- bixbyite indium oxide, copper interstitial migration, charge state +1: r2SCAN (remark: this method missed its lab check) migration energy for three-dimensional diffusion 0.41 eV
- β-gallium oxide, tin interstitial migration, charge state +4: RPA+ on HSE06's orbitals (remark: r2SCAN's barrier changed by +0.36 eV from the smaller supercell to the larger, so it may not be converged in the cell's size; In r2SCAN a form with the displaced host atom further from the guest, or the host further rearranged, lies up to 0.5 eV below the lowest compact form; r2SCAN's value in the smaller cell, where this and the later corrections are taken, differs from the larger cell's by 0.36 eV; this method missed its lab check) migration barrier along [0 0 1] 1.12 eV
- zinc-blende boron nitride, gallium interstitial migration, charge state +1: HSE06 (remark: this method missed its lab check) migration energy for three-dimensional diffusion 5.46 eV
- Y2O3, H migration by the interstitial mechanism, bixbyite, charge +1: RPA+ on HSE06's orbitals (remark: this method missed its lab check) migration energy for three-dimensional diffusion 1.03 eV
- 4H-silicon carbide, oxygen interstitial migration, charge state -2: HSE06 migration barrier within the (0 0 1) plane 3.10 eV
- pyrochlore gadolinium ruthenate, vacancy-mediated oxygen self-diffusion, ion charge: -2, path: the easiest: r²SCAN on a learned potential's paths migration energy ΔEm 0.80 eV
- half-Heusler HfPdSn [F-43m], Hf migration by the interstitial mechanism, path: the easiest: HSE06 on a learned potential's paths migration energy ΔEm 2.43 eV
- gallium phosphide (GaP), nickel interstitial migration, charge state 0: HSE06 migration energy for three-dimensional diffusion 0.64 eV